DFT results

[r2SCAN+U shifted to the HSE06 gap] RaCoO3 (space group P63/mmc): ordinary index no at 589 nm (E ⊥ c) = 2.31, index of refraction for c-polarized light (589 nm) = 2.66
[r2SCAN+U+rVV10 shifted to the HSE06 gap] Cs2CoPdO4 (space group C2/m): index of refraction for c-polarized light (589 nm) = 1.69, refractive index along the b axis at 589 nm = 2.16, refractive index at 589 nm normal to the bc plane = 3.78
[r2SCAN+rVV10 shifted to the HSE06 gap] CsCu2Cl3 (space group Cmcm): refractive index along the a axis at 589 nm = 1.84, refractive index along the b axis at 589 nm = 1.82, index of refraction for c-polarized light (589 nm) = 1.87
[r2SCAN shifted to the HSE06 gap] Fr2Zr(PO4)2 (space group P-3m1): ordinary index no at 589 nm (E ⊥ c) = 1.67, index of refraction for c-polarized light (589 nm) = 1.65